Calculated properties

Task: estimate the r2SCAN+rVV10 result for the (001) face of TiK2S3 [Cmcm, orthorhombic].
Answer: surface energy 0.38 J/m2

Task: estimate the r2SCAN result for the (210) face of MnMo [Pm-3m, cubic].
Answer: surface energy 2.36 J/m2

Task: estimate the r2SCAN result for the (112) face of Al6MoZr [P4/mmm, tetragonal].
Answer: surface energy 1.55 J/m2

Q: What does r2SCAN+D4 give for the (112) face of chalcopyrite ZnGeSb2 [I-42d, tetragonal] (remark: may be polar)?
A: The surface energy is 0.69 J/m2.

Task: estimate the r2SCAN result for the (100) surface of Ni3Te2Se4 [C2/m] (ending in Te over Ni).
Answer: surface energy 0.30 J/m2

Task: estimate the r2SCAN+rVV10 result for the (101) face of IrScGe [Pnma, orthorhombic].
Answer: surface energy 1.86 J/m2

Task: estimate the r2SCAN result for the (100) face of LiSbS [P4/nmm, tetragonal].
Answer: surface energy 0.26 J/m2

Q: What does PBEsol give for the (11-20) face of potassium hexafluorophosphate [R-3, rhombohedral] (14.6 Å film)?
A: The surface energy is 0.07 J/m2.

Q: What does r2SCAN+rVV10 give for the (021) surface of K4AuO [Cmcm]?
A: The surface energy is 0.23 J/m2.

Q: What does r2SCAN+rVV10 give for the (011) face of InRhO4H2 [Pm, monoclinic]?
A: The surface energy is 1.45 J/m2.

Q: What does r2SCAN give for the (150) face of FeMn2B4 [Immm, orthorhombic]?
A: The surface energy is 2.20 J/m2.

Q: What does MACE-MPA-0+D3(BJ) (machine-learned potential) give for the (100) face of InLuO3 [Pnma, orthorhombic] (11.4 Å film)?
A: The surface energy is 1.57 J/m2.

Task: estimate the r2SCAN+rVV10 result for the (010) face of SnRhS [P2_1/c, monoclinic].
Answer: surface energy 1.35 J/m2

Task: estimate the r2SCAN result for the (100) face of Cu2SiSe2S [Cmc2_1, orthorhombic].
Answer: surface energy 0.17 J/m2

Q: What does r2SCAN give for the (01-12) face of Hf4CN [P-3m1, trigonal]?
A: The surface energy is 1.81 J/m2.

Q: What does r2SCAN give for the (010) surface of Ba3Sc(CO3)F7 [Cmcm] (ending in half a plane of F over C)?
A: The surface energy is 0.78 J/m2.